First-principles data

At the PBEsol level, B1 PbTe shows a unit cell volume (8 atoms) of 267.1 Å³.

At the PET-MAD-S 1.6 (machine-learned potential) level, HfMoN₂ in P6̄m2 shows a unit cell volume (4 atoms) of 50.32 Å³.

At the SevenNet-0 (machine-learned potential) level, NbIrCoAl in P4mm shows a unit-cell volume of 55.56 Å³, a number of atoms in the cell of 4 and a volume per atom of 13.89 Å³.

At the PBE level, GaIn₂PAs₂ in I4̄m2 shows a unit cell volume (12 atoms) of 318.7 Å³.

According to HSE06, MgZn₂O₃ in Cc has a unit-cell volume (Z = 4) of 285.4 Å³ and a volume per atom of 11.89 Å³.

At the PBEsol level, vacancy-ordered double perovskite Rb₂SnCl₆ in Fm3̄m shows a unit cell volume of 1031 Å³ and a number of formula units Z of 4.

According to PET-MAD-S 1.6 (machine-learned potential), fluorite TiO₂ has a cell volume of 110.5 Å³ and a number of formula units Z of 4.

According to r2SCAN, CaAuCdGe₂ in I4̄m2 has a unit cell volume (Z = 2) of 213.0 Å³.

According to PET-OMat-S+D3(BJ) (machine-learned potential), Sr3PCl3 in Pm-3m has a volume of the conventional unit cell of 214.3 Å³ and a number of atoms in the cell of 7.

According to PET-MAD-S 1.6 (machine-learned potential), HgBe₄SSe₄ in R3m has a unit cell volume (hexagonal axes, Z = 3) of 560.3 Å³ and a volume per atom of 18.68 Å³.

At the r2SCAN level, ThNi₂Si₂ in I4/mmm shows a cell volume V (10 atoms) of 157.7 Å³ and a volume per atom of 15.77 Å³.

According to r2SCAN, NaCuCdS₂ in P3m1 has a unit cell volume (Z = 1) of 100.1 Å³.

At the PBE level, Zn4SO3 in P-43m shows a volume of the conventional unit cell (Z = 1) of 112.6 Å³.

At the r2SCAN level, Zr₅Sn₃O₁₆ in P1 shows a unit cell volume of 268.3 Å³ and a number of atoms in the cell of 24.

At the PET-OMat-S (machine-learned potential) level, LiScSSe in P3m1 shows a unit cell volume of 85.05 Å³ and a number of atoms in the cell of 4.

At the CHGNet 0.3.0 (machine-learned potential) level, LaRu₃Si₂ in P6/mmm shows a volume of the unit cell (Z = 1) of 101.6 Å³.